Calculated properties

Within r²SCAN+U, B3 Cr1 O9 Sr3 (R-3, rhombohedral) is found to have a bulk modulus B0 of 101 GPa. Within r2SCAN, Ag2 Ru1 Y2 (I4/mmm, tetragonal) is found to have a bulk modulus B0 of 95 GPa. Within PET-OMat-S (machine-learned potential), Ti2FeIr (P4/mmm) is found to have a bulk modulus B0 of 185 GPa. Nb4 Ti1 V1 (P-1, triclinic) was studied in r2SCAN, where its bulk modulus B0 equals 134 GPa. Within r²SCAN+U, Al1 Mn1 O6 Sr2 (Fm-3m, cubic) is found to have a bulk modulus B0 of 180 GPa. Within r2SCAN, Au3In (Pmmn) is found to have a bulk modulus B0 of 125 GPa. Ca3 Mg1 Se8 Y3 (R-3m, rhombohedral) was studied in r²SCAN+rVV10, where its bulk modulus B0 equals 60 GPa. Within r2SCAN, B4 Ru3 (R-3m, rhombohedral) is found to have a bulk modulus B0 of 317 GPa. Within r²SCAN+U, As1 Mg1 Mn1 O5 (P212121, orthorhombic) is found to have a bulk modulus B0 of 62 GPa. Within r²SCAN+rVV10, C9H8MgN2O6 (Cc, monoclinic) is found to have a bulk modulus B0 of 22 GPa. Cd1 Hg1 P4 (Pc, monoclinic) was studied in r²SCAN+rVV10, where its bulk modulus B0 equals 66 GPa. La4NiCu3 (Pm) was studied in r2SCAN, where its bulk modulus B0 equals 52 GPa. Within r²SCAN+rVV10, Li1 Na2 Sb1 (P63/mmc, hexagonal) is found to have a bulk modulus B0 of 25 GPa. Within r2SCAN, Ag1 Y4 Zn1 (P4/mmm, tetragonal) is found to have a bulk modulus B0 of 54 GPa. S2 Sc4 Te3 (C2/m, monoclinic) was studied in r2SCAN, where its bulk modulus B0 equals 53 GPa. Pd2 Pt1 Se6 (C2/m, monoclinic) was studied in r²SCAN+rVV10, where its bulk modulus B0 equals 36 GPa. Ba2 Cr2 O6 Sr1 (I4/mmm, tetragonal) was studied in r²SCAN+U, where its bulk modulus B0 equals 114 GPa. yttrium(III) nitrate (P21/c, monoclinic) was studied in r2SCAN, where its bulk modulus B0 equals 21 GPa. Ca1 In7 Pt2 (I4/mmm, tetragonal) was studied in r2SCAN, where its bulk modulus B0 equals 72 GPa. Within r2SCAN, Cu1 S2 V1 (P63/mmc, hexagonal) is found to have a bulk modulus B0 of 77 GPa. Al2 Au1 Pt1 (P4mm, tetragonal) was studied in r2SCAN, where its bulk modulus B0 equals 148 GPa. Rb2Cu(SO4)2·6H2O (P21/c, monoclinic) was studied in r2SCAN, where its bulk modulus B0 equals 27 GPa. Within PBEsol, Cd1 Ni5 P1 (P4/mmm, tetragonal) is found to have a bulk modulus B0 of 189 GPa. Within r2SCAN, B1 C2 Y2 (I4/mmm, tetragonal) is found to have a bulk modulus B0 of 122 GPa.